- Sn₂MoO₆ (P4₂/mnm): Boltzmann equation in r2SCAN (remark: without scattering by spins) r2SCAN anisotropy ratio (max/min) of the lattice thermal conductivity κL at 300 K 1.1, lattice thermal conductivity along the least conductive direction at 300 K (r2SCAN) 15.15 W/m·K, mean κ_lat at T = 300 K obtained by solving the phonon Boltzmann equation with r2SCAN force constants 16.13 W/m·K